| Crystal | Symmetry | Case | Functional | Remark | Result | lab value |
|---|---|---|---|---|---|---|
| Li3PrBi2 | P-3m1 | (0001) surface, ending in half a plane of Li over Li and Bi | r2SCAN | - | tensile surface stress averaged over directions 0.0 N/m | - |
| B2 Cu2 S1 Se1 Te2 | #5 | - | HSE06 | - | computed band gap 1.75 eV | - |
| O1 Pu1 Te1 | #129 | - | r2SCAN | - | formation energy -2.42 eV per atom | - |
| O7 Rb2 Ti3 | #11 | - | r²SCAN shifted to the HSE06 gap | - | refractive index at 589 nm (along b) 2.02; refractive index at 589 nm (at 27° from c) 2.05; refractive index at 589 nm (at 17° from a) 2.11 | - |
| K2NiF4-type Ca2SiO4 | - | missing Ca atom (v(Ca)), in the growth that favours it most | r²SCAN with HSE06 band edges | - | formation energy with Fermi level in mid gap -0.21 eV | - |
| Mo1 Nb6 Pd1 | #65 | - | r2SCAN | - | computed band gap 0.00 eV | - |
| AlB2-type ZrB2 | P6/mmm | - | PET-OMATPES (a learned potential that was trained on r²SCAN), at its own relaxed structure and not DFT's | - | formation energy -1.07 eV per atom | formation enthalpy -326.6 kJ/mol, or -1.128 eV/atom (hexagonal, 298 K) |
| a-Si–Se (5 at.% Si and 95 at.% Se) | - | - | r²SCAN+rVV10 | a learned potential made the glass; its conductivities tend to be high | Cahill-Pohl minimum thermal conductivity at 300 K 0.23 W/(m K); Cahill-Pohl minimum thermal conductivity at high temperature 0.23 W/(m K); longitudinal speed of sound 1.97 km/s; transverse speed of sound 1.04 km/s | - |
| Hg3 S4 Tl2 | #15 | - | r²SCAN+rVV10 | - | rms displacement along one axis at 298 K (Tl) 0.166 Å; rms displacement along one axis at 298 K (Hg) 0.153 Å; rms displacement along one axis at 298 K (S) 0.136 Å | - |
| clinoenstatite (MgSiO3) | #14 | Li at the Mg position (Li(Mg)), site 4e at 0.24 0.01 0.46 | r²SCAN with HSE06 band edges | further charges may be stable | zero phonon line (electron capture at charge 0) 4.66 eV; relaxation energy (electron capture at charge 0) 1.41 eV; mean phonon energy (electron capture at charge 0) 85 meV; lower bound on the Huang Rhys factor (electron capture at charge 0) 16.7; classical barrier to nonradiative capture (electron capture at charge 0) 1.86 eV; emission peak if radiative (electron capture at charge 0) 3.25 eV | - |
| coesite (SiO2) | C2/c | electrons | HSE06+SOC | - | Seebeck coefficient at 900 K (doping 1e+18 per cm³) -540 μV/K; Seebeck coefficient at 900 K (doping 1e+19 per cm³) -343 μV/K; Seebeck coefficient at 900 K (doping 1e+20 per cm³) -160 μV/K | - |
| Ti4Fe5Al | P4/mmm | - | r2SCAN | - | formation energy -0.23 eV per atom | - |
| cubic AlSb (110) covered by fcc Pd (110), fit 2 | - | - | r²SCAN+rVV10 | this method failed a lab check: work of separation | work of separation 3.09 J/m² | - |
| LaBS3O12 | C2/c | - | r²SCAN shifted to the HSE06 gap | - | refractive index at 589 nm (along b) 1.57; refractive index at 589 nm (at 6° from a) 1.58; refractive index at 589 nm (nearly perpendicular to the ab plane) 1.59 | - |
| Al1 Fe1 La2 O6 | #87 | +3% biaxial strain in the (001) plane | HSE06 | not the ground state | lowest optical phonon at the zone centre (negative if imaginary) -111.4 cm⁻¹ | - |
| Al1 Co3 Cu2 Ni6 | #71 | - | MACE-MPA-0 (machine-learned potential) | - | bulk modulus 182 GPa | - |
| As1 La2 P4 Sc3 | #44 | +0.8% biaxial strain in the (010) plane | r2SCAN | - | lattice constant a 4.031 Å; lattice constant b 5.717 Å; lattice constant c 20.16 Å; density 4.371 g/cm³; mean distance to the nearest neighbour 2.791 Å; shortest distance from As to its first shell of neighbours 2.736 Å | - |
| MnCo3Ga4 | I4/mmm | - | r2SCAN | - | density 8.61 g/cm³; energy above competing phases 97 meV/atom; cohesive energy 3.70 eV/atom; states at Fermi level 0.34 per eV per atom | - |
| monolayer α-In2Se3 (tetrahedral In down) on NbC(100) | - | - | r²SCAN+rVV10 | - | unrelaxed work of separation 0.494 J/m²; spacing 3.12 Å; work function of the contact 3.65 eV; change of vacuum level on adding the sheet 1.68 eV | - |
| La3YO6 | R-3 | Zr on La's site | r²SCAN with HSE06 band edges | - | emission width at 300 K (hole capture at charge 0) 0.63 eV | - |
| P1 S3 Y4 | #65 | - | r2SCAN | - | plasma frequency 5.12 eV; rms Fermi velocity 7.70 ×10⁵ m/s; resistivity times mean free path 15.3 ×10⁻¹⁶ Ω m²; lowest plasma frequency 4.73 eV; highest plasma frequency 5.47 eV; resistivity times mean free path along best axis 13.8 ×10⁻¹⁶ Ω m² | - |
| Cr1 Pt2 Si3 | #26 | - | r2SCAN | - | shear modulus 94.8 GPa; Young's modulus 244 GPa; Poisson ratio 0.29; density 10.5 g/cm³; hydrostatic bulk modulus 190 GPa; universal anisotropy index 0.96 | - |
| Ba4Au3Bi | I4/mmm | - | r2SCAN | - | colour CIELAB (L*) 75; colour CIELAB (a*) -8; colour CIELAB (b*) 16; colour CIELAB (C*) 18 | - |
| Ru1 Sc1 Y2 | #62 | - | r2SCAN | - | shear modulus 31 GPa; Young's modulus 81 GPa | - |